Computed values

## face-centered cubic elemental tantalum
optB88-vdW results
unit cell volume (4 atoms): 74.79 Å³

## Ca2Sb [I4/mmm]
PBEsol results
unit cell volume (Z = 4): 368.2 Å³

## Re2CoZn [P4mm]
PET-OMat-S (machine-learned potential) results
unit cell volume (Z = 1): 54.72 Å³

## Ta5VSn6 [C2/m]
PBEsol results
unit cell volume: 530.2 Å³
number of atoms in the cell: 24
volume per atom: 22.09 Å³